Simulation summary

When the Ti-Pd-In compound TiPd$_3$In in C2/c is calculated with r2SCAN, the second-order elastic constant C$_{11}$ is 268 GPa, the second-order elastic constant C$_{12}$ is 128 GPa, the second-order elastic constant C$_{13}$ is 97.8 GPa, the second-order elastic constant C$_{22}$ is 246 GPa, the second-order elastic constant C$_{23}$ is 118 GPa and the second-order elastic constant C$_{33}$ is 266 GPa.
When MnCoGe (manganese cobalt germanide) in Ima2 is calculated with r2SCAN, the second-order elastic constant C$_{44}$ is 69.1 GPa, the second-order elastic constant C$_{55}$ is 82.0 GPa and the second-order elastic constant C$_{66}$ is 88.7 GPa.
We ran r2SCAN on Sc2AgZn3 in Pmm2 and found that its second-order elastic constant C$_{11}$ is 112 GPa, its second-order elastic constant C$_{12}$ is 57.4 GPa, its second-order elastic constant C$_{13}$ is 42.8 GPa, its second-order elastic constant C$_{22}$ is 165 GPa, its second-order elastic constant C$_{23}$ is 72.1 GPa and its second-order elastic constant C$_{33}$ is 181 GPa.
When Sr2PtGe in P21/m is calculated with r2SCAN, the second-order elastic constant C$_{46}$ is -1.2 GPa.
We ran r2SCAN on La$_2$Pt$_3$InGe$_4$ (lanthanum platinum indium germanide) in P$\bar{4}$m2 and found that its second-order elastic constant C$_{11}$ is 172 GPa, its second-order elastic constant C$_{12}$ is 72.4 GPa, its second-order elastic constant C$_{13}$ is 100 GPa, its second-order elastic constant C$_{33}$ is 166 GPa and its second-order elastic constant C$_{66}$ is 37.3 GPa.
When K2Au2SnS4 in P-1 is calculated with r2SCAN+rVV10, the second-order elastic constant C$_{45}$ is 1.5 GPa, the second-order elastic constant C$_{46}$ is -0.9 GPa and the second-order elastic constant C$_{56}$ is 1.1 GPa.
We ran r2SCAN+rVV10 on SiAsSe in Pnna and found that its second-order elastic constant C$_{11}$ is 80.2 GPa, its second-order elastic constant C$_{12}$ is 46.9 GPa, its second-order elastic constant C$_{13}$ is 12.2 GPa, its second-order elastic constant C$_{22}$ is 82.3 GPa, its second-order elastic constant C$_{23}$ is 8.6 GPa and its second-order elastic constant C$_{33}$ is 27.5 GPa.
We ran r2SCAN on VNiAl in Cmcm and found that its second-order elastic constant C$_{44}$ is 88.9 GPa, its second-order elastic constant C$_{55}$ is 96.0 GPa and its second-order elastic constant C$_{66}$ is 130 GPa.
We ran r2SCAN+rVV10 on C$_9$H$_8$N$_2$O$_6$ in P$\bar{1}$ and found that its second-order elastic constant C$_{45}$ is 7.6 GPa, its second-order elastic constant C$_{46}$ is -9.5 GPa and its second-order elastic constant C$_{56}$ is -4.8 GPa.
When Rh7Ir3 in C2/m is calculated with r2SCAN, the second-order elastic constant C$_{46}$ is 1.3 GPa.
When CaAg$_6$F$_8$ (calcium silver fluoride) in R$\bar{3}$ is calculated with r2SCAN (remark: elastically unstable), the second-order elastic constant C$_{11}$ is 84.3 GPa, the second-order elastic constant C$_{12}$ is 89.5 GPa, the second-order elastic constant C$_{13}$ is 56.0 GPa, the second-order elastic constant C$_{33}$ is 48.3 GPa, the second-order elastic constant C$_{44}$ is 8.3 GPa and the second-order elastic constant C$_{14}$ is 6.6 GPa.
We ran r2SCAN on Sc5SiSe5 in C2/m and found that its second-order elastic constant C$_{11}$ is 139 GPa, its second-order elastic constant C$_{12}$ is 28.3 GPa, its second-order elastic constant C$_{13}$ is 40.4 GPa, its second-order elastic constant C$_{22}$ is 181 GPa, its second-order elastic constant C$_{23}$ is 28.4 GPa and its second-order elastic constant C$_{33}$ is 145 GPa.
When Ce$_2$ReC$_2$ (cerium rhenium carbide) in Pnma is calculated with r2SCAN, the second-order elastic constant C$_{44}$ is 53.0 GPa, the second-order elastic constant C$_{55}$ is 69.4 GPa and the second-order elastic constant C$_{66}$ is 48.0 GPa.
When BaFe4O7 in P63/m is calculated with r2SCAN+U, the second-order elastic constant C$_{11}$ is 215 GPa, the second-order elastic constant C$_{12}$ is 111 GPa, the second-order elastic constant C$_{13}$ is 83.2 GPa, the second-order elastic constant C$_{33}$ is 218 GPa and the second-order elastic constant C$_{44}$ is 53.2 GPa.
We ran r2SCAN on the La-Y-Pd-Au compound LaYPdAu in Amm2 and found that its second-order elastic constant C$_{11}$ is 109 GPa, its second-order elastic constant C$_{12}$ is 62.1 GPa, its second-order elastic constant C$_{13}$ is 70.4 GPa, its second-order elastic constant C$_{22}$ is 94.5 GPa, its second-order elastic constant C$_{23}$ is 63.8 GPa and its second-order elastic constant C$_{33}$ is 123 GPa.
When Ba2Hf3Se8 in C2/m is calculated with r2SCAN+rVV10, the second-order elastic constant C$_{11}$ is 71.7 GPa, the second-order elastic constant C$_{12}$ is 22.9 GPa, the second-order elastic constant C$_{13}$ is 38.7 GPa, the second-order elastic constant C$_{22}$ is 69.0 GPa, the second-order elastic constant C$_{23}$ is 37.9 GPa and the second-order elastic constant C$_{33}$ is 81.5 GPa.
When Ta$_2$PtSe$_2$S$_4$ in C2/m is calculated with r2SCAN+rVV10, the second-order elastic constant C$_{11}$ is 42.9 GPa, the second-order elastic constant C$_{12}$ is 12.3 GPa, the second-order elastic constant C$_{13}$ is 21.6 GPa, the second-order elastic constant C$_{22}$ is 183 GPa, the second-order elastic constant C$_{23}$ is 36.7 GPa and the second-order elastic constant C$_{33}$ is 184 GPa.
When GdY$_7$O$_{12}$ (gadolinium yttrium oxide) in I2$_1$2$_1$2$_1$ is calculated with r2SCAN, the second-order elastic constant C$_{11}$ is 220 GPa, the second-order elastic constant C$_{12}$ is 112 GPa, the second-order elastic constant C$_{13}$ is 112 GPa, the second-order elastic constant C$_{22}$ is 220 GPa, the second-order elastic constant C$_{23}$ is 112 GPa and the second-order elastic constant C$_{33}$ is 221 GPa.
When BaCu$_2$Te$_2$Se$_6$ in P$\bar{1}$ is calculated with r2SCAN+rVV10, the second-order elastic constant C$_{44}$ is 10.1 GPa, the second-order elastic constant C$_{55}$ is 17.6 GPa, the second-order elastic constant C$_{66}$ is 26.2 GPa, the second-order elastic constant C$_{14}$ is 2.9 GPa, the second-order elastic constant C$_{15}$ is -7.5 GPa and the second-order elastic constant C$_{16}$ is 8.4 GPa.
When Pt$_3$RhTe$_8$ (platinum rhodium telluride) in C2/m is calculated with r2SCAN+rVV10, the second-order elastic constant C$_{11}$ is 49.6 GPa, the second-order elastic constant C$_{12}$ is 28.6 GPa, the second-order elastic constant C$_{13}$ is 28.7 GPa, the second-order elastic constant C$_{22}$ is 162 GPa, the second-order elastic constant C$_{23}$ is 52.2 GPa and the second-order elastic constant C$_{33}$ is 163 GPa.
When the Zr-V-Sn compound Zr$_8$VSn$_2$ in Immm is calculated with r2SCAN, the second-order elastic constant C$_{11}$ is 193 GPa, the second-order elastic constant C$_{12}$ is 70.5 GPa, the second-order elastic constant C$_{13}$ is 62.5 GPa, the second-order elastic constant C$_{22}$ is 134 GPa, the second-order elastic constant C$_{23}$ is 69.6 GPa and the second-order elastic constant C$_{33}$ is 153 GPa.
When C$_4$H$_6$O$_6$Zn in P2$_1$/c is calculated with r2SCAN+rVV10, the second-order elastic constant C$_{44}$ is 29.6 GPa, the second-order elastic constant C$_{55}$ is 16.0 GPa, the second-order elastic constant C$_{66}$ is 11.8 GPa, the second-order elastic constant C$_{15}$ is -3.4 GPa, the second-order elastic constant C$_{25}$ is -3.5 GPa and the second-order elastic constant C$_{35}$ is -34.1 GPa.
When the Hf-Co-In compound HfCoIn in Cmcm is calculated with r2SCAN, the second-order elastic constant C$_{44}$ is 62.2 GPa, the second-order elastic constant C$_{55}$ is 53.2 GPa and the second-order elastic constant C$_{66}$ is 40.9 GPa.
We ran r2SCAN on SrPd$_4$O$_8$ (strontium palladium oxide) in R$\bar{3}$m and found that its second-order elastic constant C$_{11}$ is 203 GPa, its second-order elastic constant C$_{12}$ is 73.8 GPa, its second-order elastic constant C$_{13}$ is 44.0 GPa, its second-order elastic constant C$_{33}$ is 95.3 GPa, its second-order elastic constant C$_{44}$ is 21.3 GPa and its second-order elastic constant C$_{14}$ is -6.3 GPa.
We ran r2SCAN+rVV10 on EuCd$_2$As$_2$ (europium cadmium arsenide) in P$\bar{3}$m1 and found that its second-order elastic constant C$_{11}$ is 111 GPa, its second-order elastic constant C$_{12}$ is 37.0 GPa, its second-order elastic constant C$_{13}$ is 34.0 GPa, its second-order elastic constant C$_{33}$ is 87.0 GPa, its second-order elastic constant C$_{44}$ is 30.0 GPa and its second-order elastic constant C$_{14}$ is 3.8 GPa.
We ran r2SCAN on the Fe-Co-Ni compound Fe$_2$Co$_3$Ni in Cmmm and found that its second-order elastic constant C$_{44}$ is 157 GPa, its second-order elastic constant C$_{55}$ is 157 GPa and its second-order elastic constant C$_{66}$ is 49.6 GPa.
When In2AlF5 in C2/c is calculated with r2SCAN+rVV10, the second-order elastic constant C$_{46}$ is -8.6 GPa.
We ran r2SCAN+U on CaCo(SeO$_4$)$_2$ in R$\bar{3}$ and found that its second-order elastic constant C$_{15}$ is 4.3 GPa.
When TiSnSe$_4$ (titanium tin selenide) in C2/m is calculated with r2SCAN+rVV10, the second-order elastic constant C$_{44}$ is 27.3 GPa, the second-order elastic constant C$_{55}$ is 17.6 GPa, the second-order elastic constant C$_{66}$ is 17.0 GPa, the second-order elastic constant C$_{15}$ is -7.2 GPa, the second-order elastic constant C$_{25}$ is -6.5 GPa and the second-order elastic constant C$_{35}$ is -22.4 GPa.
When Ni$_2$Ge(BO$_3$)$_2$ in R$\bar{3}$ is calculated with r2SCAN+U+rVV10, the second-order elastic constant C$_{15}$ is -1.9 GPa.
When ZnVSi2O6 in C2/c is calculated with r2SCAN+U, the second-order elastic constant C$_{44}$ is 63.0 GPa, the second-order elastic constant C$_{55}$ is 48.6 GPa, the second-order elastic constant C$_{66}$ is 73.5 GPa, the second-order elastic constant C$_{15}$ is 19.8 GPa, the second-order elastic constant C$_{25}$ is 21.8 GPa and the second-order elastic constant C$_{35}$ is 36.9 GPa.
We ran r2SCAN+U on Cr$_7$(PO$_4$)$_6$ in P$\bar{1}$ and found that its second-order elastic constant C$_{11}$ is 351 GPa, its second-order elastic constant C$_{12}$ is 68.9 GPa, its second-order elastic constant C$_{13}$ is 72.3 GPa, its second-order elastic constant C$_{22}$ is 223 GPa, its second-order elastic constant C$_{23}$ is 122 GPa and its second-order elastic constant C$_{33}$ is 206 GPa.